First-principles data

1. CaNbO₃ (space group R-3c, #167): r²SCAN volume 12.4 Å^3/atom
2. LaTiGe₃ (space group P6₃/mmc, #194): r2SCAN + SOC (remark: The undoped crystal's own electrons and holes change the coefficient by 10 μV/K or more up to 10²¹ per cm³ at 300 K, up to 10²¹ at 600 K and up to 10²¹ at 900 K, and the second set's often at heavier doping and lower temperature too. Those values, of which some even have their sign reversed, hang on the overlap, and on giving electrons and holes the same relaxation time. HSE06 gives these bands no gap) intrinsic carrier concentration at 300 K 1.3e+21 per cm³, intrinsic carrier concentration at 600 K 1.3e+21 per cm³, intrinsic carrier concentration at 900 K 1.4e+21 per cm³
3. Cs₂NaYSb₂ (space group Ibam, #72), at a temperature of 300 K: r2SCAN+rVV10 median mean free path of heat-carrying phonons 26 nm, median group velocity of heat-carrying phonons 1.5 km s⁻¹, κ-weighted median phonon relaxation time 15 ps
4. Ra2MnGe2O7 (space group P-421m): r2SCAN+U hull distance 0.0 meV/atom, ρ 6.03 g/cm3, energy of formation including the spin-orbit interaction -2.457 eV atom⁻¹